r2SCAN predicts that D022 NbPd3 (I4/mmm) has a magnetic moment of 0.00 μB/formula unit. PBE gives Y4VGa12 (Im-3m) a magnetic moment per formula unit of 0.00 μB. r2SCAN gives Zr3AsSe3 (P3m1) (remark: the magnetic order is undecided) a total spin moment of 0.00 μB/formula unit. r2SCAN predicts that LiNbWO6 (R3) has a net magnetic moment of 0.00 μB/formula unit. r2SCAN gives Ga4AlN5 (I-4m2) a magnetic moment of 0.00 μB/formula unit. r2SCAN+rVV10 gives CsBaBiSnTe5 (Cmc21) a net moment of 0.00 μB/formula unit. HSE06 predicts that Gd4LuSc3O12 (P-1) (remark: other calculations of this phase find no net moment) has a total magnetic moment of 28.0 μB/formula unit. LDA (VWN) predicts that Co2PdAl3 (P-3m1) (remark: another spin order may be lower) has a total spin moment per formula unit of 0.74 μB.